DFT results

formula  symmetry  theory  result
WNi12Ga3  P4/mmm, tetragonal  r2SCAN  spin contribution to the total magnetic moment with SOC 1.19 μB per formula unit
lead chromate  P2_1/c, monoclinic  r2SCAN  conduction-band Fröhlich electron–phonon coupling constant 4.13; conduction-band polaron binding energy 137 meV; Fröhlich polaron coupling constant for holes 4.09; hole polaron stabilization energy 136 meV; m_pol (holes) 3.3 m_e; ⟨ħω_LO⟩ 32 meV
LaCoCu  P2_1/c, monoclinic  r2SCAN  avg. Bader vol. (La) 22.0 Å³; avg. Bader vol. (Co) 17.1 Å³; avg. Bader vol. (Cu) 18.2 Å³
NpO(AsO4)  C2/c, monoclinic  r2SCAN  unsigned on-site spin magnetic moment (Np, w/ SOC) 1.70 μB